| compound | space group | functional | remark | result |
|---|---|---|---|---|
| C18H28CoN6O12 | P-1 | r2SCAN+rVV10 | - | energy above hull 138 meV/atom; cohesive energy 4.71 eV/atom; density 1.67 g/cm³ |
| La6CrO12 | No. 148 | DFT-r2SCAN | - | energy above hull 136 meV/atom; cohesive energy 6.46 eV/atom; density 6.02 g/cm³ |
| PbHgTc2O8 | No. 166 | DFT-r2SCAN | - | energy above hull 83 meV/atom; cohesive energy 4.53 eV/atom; density 5.19 g/cm³; formation energy with spin-orbit coupling -1.280 eV/atom |
| NaBaP3O6N3H3 | No. 12 | DFT-r2SCAN | - | energy above hull 0.0 meV/atom; cohesive energy 4.84 eV/atom; density 3.27 g/cm³ |
| Zn2Sn2As3P | C2 | r2SCAN+rVV10 | - | energy above hull 2 meV/atom; cohesive energy 3.13 eV/atom; density 5.34 g/cm³; formation energy with spin-orbit coupling -0.250 eV/atom |
| C13H14O7 | C2/c | r2SCAN+rVV10 | - | energy above hull 173 meV/atom; cohesive energy 4.98 eV/atom; density 1.59 g/cm³ |
| Cs3PrNd2Te6 | No. 12 | r2SCAN+rVV10 | 4f levels left out | energy above hull 0.0 meV/atom; density 5.34 g/cm³; formation energy with spin-orbit coupling -1.673 eV/atom |
| Li2TlReBr8 | No. 2 | r2SCAN+rVV10 | - | energy above hull 65 meV/atom; cohesive energy 3.01 eV/atom; density 5.16 g/cm³; formation energy with spin-orbit coupling -0.871 eV/atom |
| CaAg2Se2 | P-3m1 | DFT-r2SCAN | - | energy above hull 14 meV/atom; cohesive energy 3.57 eV/atom; density 5.94 g/cm³ |
| Rb2CoPt2Se4 | No. 12 | r2SCAN+rVV10 | - | energy above hull 48 meV/atom; cohesive energy 4.02 eV/atom; density 6.59 g/cm³; formation energy with spin-orbit coupling -0.703 eV/atom |
| Rb2CoS2 | No. 72 | r2SCAN+rVV10 | - | energy above hull 0.0 meV/atom; cohesive energy 3.60 eV/atom; density 3.54 g/cm³ |
| KNaYF5 | No. 15 | DFT-r2SCAN | - | energy above hull 92 meV/atom; cohesive energy 4.97 eV/atom; density 2.78 g/cm³ |